First-principles data

crystal & space group & method & CBM effective mass [m_0] \\
\hline
MgZn3SeSTe2 & Pm, monoclinic & r2SCAN & 0.17 \\